Simulation summary

With r2SCAN, we obtain for cubic Ba2YPaO6 (space group Fm-3m) a magnetic moment per formula unit of 0.00 μB.
With r2SCAN, we obtain for tetragonal HfTi2O6 (space group P42/mnm) a total spin moment of 0.00 μB per formula unit.
With r2SCAN, we obtain for orthorhombic Zr3SnC (space group Cmcm) a total spin moment of 0.00 μB/formula unit.
Calculations on tetragonal Ta9W4Os3S2 (space group P4mm) with r²SCAN+rVV10 yield a net moment of 0.00 μB/formula unit.
With PBEsol, we obtain for tetragonal Sb2CrO2Se3 (space group I4/mmm) (remark: other calculations of this phase find no net moment) a total magnetic moment per formula unit of 2.77 μB.
With r²SCAN+rVV10, we obtain for triclinic CsCdI3 (caesium cadmium triiodide) (space group P-1) a net moment of 0.00 μB/formula unit.
Calculations on trigonal Ti6Sb2O (space group P-3m1) with r2SCAN yield a total magnetic moment per formula unit of 0.00 μB.
With r2SCAN, we obtain for tetragonal GaN (gallium mononitride) (space group P42/mnm) a total magnetic moment per formula unit of 0.00 μB.
With r2SCAN, we obtain for monoclinic Bi4FeS7 (space group C2/m) a total magnetic moment of 0.00 μB/formula unit.
Calculations on cubic La4Te3 (space group I-43d) with r²SCAN+rVV10 yield a net magnetic moment of 0.00 μB per formula unit.
With r²SCAN+rVV10, we obtain for GdAg8Cd2AuGe4Te8Se8 (space group C2) (remark: the magnetic order is undecided) a magnetic moment of 7.00 μB/formula unit.
Calculations on monoclinic Ti2WO6 (space group P21/c) with r2SCAN yield a net magnetic moment of 0.00 μB/formula unit.
With r²SCAN0, we obtain for trigonal Ba35MnO36 (space group P3m1) (remark: the magnetic order is undecided) a total magnetic moment per formula unit of 5.00 μB.
Calculations on hexagonal Rh3PbGe2 (space group P6/mmm) with r2SCAN yield a magnetic moment of 0.00 μB per formula unit.
With r2SCAN, we obtain for spinel cobalt rhodium oxide a net magnetic moment of 0.00 μB per formula unit.
Calculations on rhombohedral Bi4Te3Se3 (space group R3m) with r²SCAN+rVV10 yield a magnetic moment of 0.00 μB/formula unit.